Simulation summary

NbVB₂ (Pmc2₁, orthorhombic) by r2SCAN => unit cell volume (8 atoms) 82.33 Å³, volume per atom 10.29 Å³
Fe4Ni2AlGa (P-4m2) by PBEsol => unit cell volume 90.85 Å³, number of formula units Z 1, volume per atom 11.36 Å³
rhombohedral barium titanate by PET-OMat-S (machine-learned potential) => unit cell volume (hexagonal axes, 15 atoms) 203.5 Å³, volume per atom 13.57 Å³
HgCdTeS (R3m, rhombohedral) by r2SCAN+rVV10 => unit cell volume (hexagonal axes) 356.9 Å³, number of atoms in the cell 12
Ta₅Al₂C₃ (R3̄m, rhombohedral) by PBEsol => unit cell volume (hexagonal axes) 405.0 Å³, number of formula units Z 3
Ni₃GeSe₄ (Amm2, orthorhombic) by r2SCAN => unit cell volume (16 atoms) 315.7 Å³, volume per atom 19.73 Å³
SrSn₃S₄ (R3̄m, rhombohedral) by r2SCAN+rVV10 => unit cell volume (hexagonal axes, 24 atoms) 605.0 Å³
SrPtSb (P6̄m2, hexagonal) by PBE => unit cell volume (Z = 1) 82.39 Å³
In5GaAsP3Sb2 (P1) by MACE-MPA-0+D3(BJ) (machine-learned potential) => unit cell volume (Z = 1) 336.6 Å³
cadmium oxide (P4₂/mmc, tetragonal) by r2SCAN => unit cell volume 63.86 Å³, number of formula units Z 2, volume per atom 15.96 Å³
RbAlH₄ (I4̄m2, tetragonal) by PBEsol => unit cell volume 196.2 Å³, number of formula units Z 2, volume per atom 16.35 Å³
thorium dioxide (Fm3̄m, cubic) by B3LYP => unit cell volume (12 atoms) 179.5 Å³
BaSrMnVO₆ (F4̄3m, cubic) by PET-OMat-S (machine-learned potential) => unit cell volume (40 atoms) 499.7 Å³, volume per atom 12.49 Å³
BeGeN₂ (P4̄m2, tetragonal) by HSE06 => unit cell volume (4 atoms) 36.56 Å³
Ti₆LiZn₂Sn₃ (C2/m, monoclinic) by HSE06 => unit cell volume (Z = 2) 412.0 Å³
InBN₂ (P3m1, trigonal) by PET-OMAD-S (machine-learned potential) => unit cell volume (Z = 1) 41.89 Å³, volume per atom 10.47 Å³
YBr (R-3m) by r2SCAN+rVV10 => unit cell volume (hexagonal axes, 12 atoms) 364.9 Å³
Zr3Pd4Bi3As (I222) by PBEsol => unit cell volume 500.5 Å³, number of atoms in the cell 22, volume per atom 22.75 Å³
HfSn2S3Se3 (P3m1) by rVV10 => unit cell volume (9 atoms) 224.9 Å³, volume per atom 24.99 Å³
Ti₂Sn (I4/mmm, tetragonal) by r2SCAN => unit cell volume 230.6 Å³, number of atoms in the cell 12
TiRu3Al2 (P-3m1) by r2SCAN => unit cell volume (6 atoms) 81.99 Å³
La₂TiIr₄Si₃ (P4̄m2, tetragonal) by r2SCAN => unit cell volume 179.8 Å³, number of atoms in the cell 10, volume per atom 17.98 Å³
HgPSe3 (C2/c) by PBE => unit cell volume (40 atoms) 1175 Å³
NbV₂Mo₃ (C2/m, monoclinic) by r2SCAN => unit cell volume 182.1 Å³, number of formula units Z 2